Al2Cs2SO3 (space group #166)
functional: LAK
volume of the unit cell (hexagonal axes): 492.8 Å³
number of formula units Z: 3
volume per atom: 20.53 Å³

LaScGe2O7 (space group C2)
functional: DFT (r2SCAN)
volume of the unit cell (Z = 2): 301.8 Å³

CdBF4Br (space group #12)
functional: r²SCAN+rVV10
volume of the unit cell (28 atoms): 449.7 Å³

Al3Ta2Si (space group #69)
functional: OFR2
volume of the unit cell: 477.5 Å³
number of formula units Z: 4

AlInS3 (space group #9)
functional: DFT (r2SCAN)
volume of the unit cell (20 atoms): 487.6 Å³

HgCdS2 (space group #160)
functional: PET-OMat-S (machine-learned potential)
volume of the unit cell (hexagonal axes, 12 atoms): 318.6 Å³
volume per atom: 26.55 Å³

Cu2ZnCdMg2O6 (space group #8)
functional: DFT-PBE
volume of the unit cell: 306.5 Å³
number of formula units Z: 2

ZnCd2Mg2Se5 (space group #119)
functional: DFT (r2SCAN)
volume of the unit cell: 530.9 Å³
number of atoms in the cell: 20

HgBaGe (space group #194)
functional: SevenNet-0 (machine-learned potential)
volume of the unit cell (6 atoms): 189.3 Å³

In3YLa2Se6 (space group #12)
functional: DFT-PBEsol
volume of the unit cell (Z = 2): 701.3 Å³

CuGaSiTe4 (space group I-4)
functional: hybrid DFT (HSE06)
volume of the unit cell (Z = 2): 416.5 Å³

Pt6Pd2Hf (space group #193)
functional: DFT (r2SCAN)
volume of the unit cell: 280.1 Å³
number of atoms in the cell: 18

GaNi6Fe (space group #123)
functional: DFT (r2SCAN)
volume of the unit cell (8 atoms): 87.76 Å³

orthorhombic In2Ba2O5
functional: DFT-PBEsol
volume of the unit cell: 604.8 Å³
number of formula units Z: 4

Hf3N2 (space group R3m)
functional: DFT-PBEsol
volume of the unit cell (hexagonal axes, 15 atoms): 204.3 Å³

Th2S3F2 (space group #230)
functional: DFT (r2SCAN)
volume of the unit cell: 1174 Å³
number of formula units Z: 8